[r2SCAN] NaAgBi2S4 [C2/m]: enthalpy of formation = -0.6 eV/atom
[r2SCAN] Bi₂Sr [Cmcm, orthorhombic]: magnetic moment per atom = 0.0 Bohr magnetons per atom